At the r²SCAN level, Zn (C2/m) shows a Zn 3d contribution to N(EF) in states per eV per Zn atom of 0.005. At the r²SCAN level, Bi2MgP2Pt7 (I4/mmm, #139) shows a Pt 5d contribution to N(EF) in states per eV per Pt atom of 0.30, a Bi 6s contribution to N(EF) in states per eV per Bi atom of 0.049, a Bi 6p contribution to N(EF) in states per eV per Bi atom of 0.52 and a P 3p contribution to N(EF) in states per eV per P atom of 0.46. At the r²SCAN level, Cr8HfTa3 (P3m1, #156) shows a Hf 5d contribution to N(EF) in states per eV per Hf atom of 0.25, a Ta 5d contribution to N(EF) in states per eV per Ta atom of 0.33 and a Cr 3d contribution to N(EF) in states per eV per Cr atom of 0.72. According to r²SCAN, AlNi3YZn (P2/m, #10) has an Y 4d contribution to N(EF) in states per eV per Y atom of 0.71, a Ni 3d contribution to N(EF) in states per eV per Ni atom of 0.52, a Zn 3d contribution to N(EF) in states per eV per Zn atom of 0.019 and an Al 3p contribution to N(EF) in states per eV per Al atom of 0.46. At the r²SCAN level, C14 Al2Zr shows a Zr 4d contribution to N(EF) in states per eV per Zr atom of 0.74 and an Al 3p contribution to N(EF) in states per eV per Al atom of 0.048. At the r²SCAN level, Pd13Te3 (Fd-3m, #227) shows a Pd 4d contribution to N(EF) in states per eV per Pd atom of 0.43, a Te 5s contribution to N(EF) in states per eV per Te atom of 0.11 and a Te 5p contribution to N(EF) in states per eV per Te atom of 0.50. At the r²SCAN level, Fe3IrZr2 (R-3m, #166) shows a Zr 4d contribution to N(EF) in states per eV per Zr atom of 0.71, a Fe 3d contribution to N(EF) in states per eV per Fe atom of 0.57 and an Ir 5d contribution to N(EF) in states per eV per Ir atom of 0.29. According to r²SCAN, Ni3Rh8 (C2/m, #12) has a Ni 3d contribution to N(EF) in states per eV per Ni atom of 1.05 and a Rh 4d contribution to N(EF) in states per eV per Rh atom of 1.22. According to r²SCAN, Sr2CaGa2Ge2 (Immm) has a Sr 4d contribution to N(EF) in states per eV per Sr atom of 0.32, a Ca 3d contribution to N(EF) in states per eV per Ca atom of 0.37, a Ga 4s contribution to N(EF) in states per eV per Ga atom of 0.048, a Ga 4p contribution to N(EF) in states per eV per Ga atom of 0.20, a Ge 4s contribution to N(EF) in states per eV per Ge atom of 0.003 and a Ge 4p contribution to N(EF) in states per eV per Ge atom of 0.13. At the r²SCAN level, NbTi3 (P6_3/mmc, #194) shows a Ti 3d contribution to N(EF) in states per eV per Ti atom of 1.60 and a Nb 4d contribution to N(EF) in states per eV per Nb atom of 1.29. According to r²SCAN, AgZn6Al3 (P-3m1) has an Ag 4d contribution to N(EF) in states per eV per Ag atom of 0.026, a Zn 3d contribution to N(EF) in states per eV per Zn atom of 0.008 and an Al 3p contribution to N(EF) in states per eV per Al atom of 0.22. According to r²SCAN, Cu2La2Sc (P4/mbm, #127) has a La 5d contribution to N(EF) in states per eV per La atom of 1.24, a La 4f contribution to N(EF) in states per eV per La atom of 0.15, a Sc 3d contribution to N(EF) in states per eV per Sc atom of 1.10 and a Cu 3d contribution to N(EF) in states per eV per Cu atom of 0.070. At the r²SCAN level, B12BaY (Fm-3m, #225) shows a Ba 5d contribution to N(EF) in states per eV per Ba atom of 0.097, an Y 4d contribution to N(EF) in states per eV per Y atom of 0.38 and a B 2p contribution to N(EF) in states per eV per B atom of 0.038. According to r²SCAN, RhTa4V3 (P4/mmm, #123) has a Ta 5d contribution to N(EF) in states per eV per Ta atom of 0.61, a V 3d contribution to N(EF) in states per eV per V atom of 1.19 and a Rh 4d contribution to N(EF) in states per eV per Rh atom of 0.31. At the r²SCAN level, CuMgRh (Imma, #74) shows a Rh 4d contribution to N(EF) in states per eV per Rh atom of 1.23 and a Cu 3d contribution to N(EF) in states per eV per Cu atom of 0.25. At the r2SCAN+rVV10 level, As2Te6Ti (C2/m, #12) shows a Ti 3d contribution to N(EF) in states per eV per Ti atom of 0.45, an As 4s contribution to N(EF) in states per eV per As atom of 0.096, an As 4p contribution to N(EF) in states per eV per As atom of 0.086, a Te 5s contribution to N(EF) in states per eV per Te atom of 0.008 and a Te 5p contribution to N(EF) in states per eV per Te atom of 0.52.